Computed values

Ba2Pb in Pnma | r²SCAN with spin–orbit coupling (remark: The undoped crystal's own electrons and holes change the coefficient by 10 μV/K or more up to 10¹⁸ per cm³ at 300 K, up to 10¹⁹ at 600 K and up to 10²⁰ at 900 K, and the second set's often at heavier doping and lower temperature too. Those values, of which some even have their sign reversed, hang on the gap, and on giving electrons and holes the same relaxation time. r2SCAN usually makes a gap too narrow) | 300 K conductivity-to-relaxation-time ratio (undoped) 0.052 ×10¹⁸ per Ω m s | 600 K conductivity-to-relaxation-time ratio (undoped) 0.64 ×10¹⁸ per Ω m s | 900 K conductivity-to-relaxation-time ratio (undoped) 1.9 ×10¹⁸ per Ω m s
pyrite-type MgTe2 | r²SCAN with spin–orbit coupling | 900 K conductivity-to-relaxation-time ratio (undoped) 0.0037 ×10¹⁸ per Ω m s
AlGaMgTe4 in I-4 | HSE06 with spin–orbit coupling | a-axis electrical conductivity per relaxation time σ/τ of the undoped material at 900 K 3.4e-05 ×10¹⁸ per Ω m s | intrinsic electrical conductivity in the c direction divided by the relaxation time at 900 K 4e-05 ×10¹⁸ per Ω m s